DFT results

1. GdRu2P2(001) surface (#139), outermost layer P, subsurface 2 Ru: r²SCAN work function φ 4.95 eV
2. LaFe2Br8 (Cm): r2SCAN+U+rVV10 electron DOS effective mass 15 m_0, effective conduction band density of states (300 K) 1.4e+21 per cm³, E(next same-spin CB) − E(lowest CB) 0.00 eV, effective hole mass 19 m_0, hole DOS effective mass 8.0 m_0, effective density of states in the valence band at room temperature 5.7e+20 per cm³
3. Ta5Nb2Ni6 (R-3m): r²SCAN width of the hyperbolic frequency range 0.00 eV, mean imaginary part of the interband dielectric function from 800 to 2500 nm 66
4. ordered Mg0.5Zn0.5O (#8): optB88-vdW E_f -2.45 eV/atom